Computed values

| crystal | space group | functional | result |
|---|---|---|---|
| As2S2Se | I41md | rev-vdW-DF2 | unit cell volume 541.0 Å³; number of atoms in the cell 20; volume per atom 27.05 Å³ |
| RaAmTa2O7 | Immm | r2SCAN meta-GGA | unit cell volume (44 atoms) 653.0 Å³ |
| ScAuPd4 | F-43m | HISS | unit cell volume 398.1 Å³; number of formula units Z 4; volume per atom 16.59 Å³ |
| Cu3ZnO4 | P-1 | r2SCAN meta-GGA | unit cell volume (Z = 10) 852.8 Å³ |
| TiMo2Sn | Ama2 | DFT (PBEsol) | unit cell volume 261.6 Å³; number of formula units Z 4 |
| In3AlP3As | Amm2 | r2SCAN meta-GGA | unit cell volume (16 atoms) 399.6 Å³ |
| Sc4GeO8 | C2/m | MACE-MPA-0+D3(BJ) (machine-learned potential) | unit cell volume (Z = 2) 311.8 Å³; volume per atom 11.99 Å³ |
| Ga3AlAs4 | Cm | DFT (PBEsol) | unit cell volume (16 atoms) 363.3 Å³; volume per atom 22.71 Å³ |
| Na2TaNbO6 | P4/m | DFT (PBE) | unit cell volume 122.4 Å³; number of formula units Z 1 |
| Hf2PdSi2 | Immm | MACE-MPA-0 (machine-learned potential) | unit cell volume (Z = 2) 166.5 Å³ |
| HfRhAs | P63mc | r2SCAN meta-GGA | unit cell volume 214.9 Å³; number of atoms in the cell 12 |
| Zr3Ti3Sn2P | P-62m | vdW-DF-cx | unit cell volume 170.2 Å³; number of atoms in the cell 9; volume per atom 18.91 Å³ |
| Cu4IrO4 | I4/m | r2SCAN meta-GGA | unit cell volume (18 atoms) 238.9 Å³; volume per atom 13.27 Å³ |
| Ti3Ni | P4/mmm | rev-vdW-DF2 | unit cell volume 59.59 Å³; number of formula units Z 1 |
| Mg2Y3Au3Zn | Amm2 | r2SCAN meta-GGA | unit cell volume 394.0 Å³; number of atoms in the cell 18; volume per atom 21.89 Å³ |
| BaSrBiSbO6 | R3 | PET-OMat-S (machine-learned potential) | unit cell volume (hexagonal axes, Z = 3) 474.3 Å³ |
| Mg4GeS5 | I4 | r2SCAN meta-GGA | unit cell volume 364.4 Å³; number of atoms in the cell 20 |
| NbW2MoS8 | Pmm2 | vdW-DF3-opt2 | unit cell volume 216.8 Å³; number of formula units Z 1; volume per atom 18.07 Å³ |
| Ti6RhNi | Pm-3 | DFT-LDA | unit cell volume 115.0 Å³; number of atoms in the cell 8 |
| Ni2CrWO8 | Amm2 | r2SCAN meta-GGA | unit cell volume 287.3 Å³; number of atoms in the cell 24; volume per atom 11.97 Å³ |
| Sn2HfRuO6 | P4/mmm | DFT (PBEsol) | unit cell volume 128.1 Å³; number of atoms in the cell 10; volume per atom 12.81 Å³ |
| Dy5Lu3Ir2Ga2 | F-43m | r2SCAN meta-GGA | unit cell volume 2336 Å³; number of atoms in the cell 96 |
| Cu2ZnSiO4 | C2/m | r2SCAN meta-GGA | unit cell volume 165.4 Å³; number of formula units Z 2 |
| antifluorite Li2S | Fm-3m | DFT (PBEsol) | unit cell volume 180.8 Å³; number of atoms in the cell 12 |